First-principles data

* Y3LuGa4 [Cm, #8]: DFT (r2SCAN) average DOS within approximately ±0.4 eV of the Fermi level 0.648 states/eV per atom, largest normal-mode wavenumber at the simulation cell's Brillouin-zone center 204.3 cm-1
* Ga3Al5N7Sb [P3m1, #156]: DFT (PBEsol) average DOS within approximately ±0.4 eV of the Fermi level 0.083 states/eV per atom
* HfFeRhIn [P4_2/mmc, #131]: SOGGA average DOS within approximately ±0.4 eV of the Fermi level 0.595 states/eV per atom
* A15 trimolybdenum silicide [Pm-3n, #223], Rh dopant on a Mo site (Rh_Mo), 1/24 substitution: DFT (r2SCAN) average DOS within approximately ±0.4 eV of the Fermi level 0.514 states/eV per atom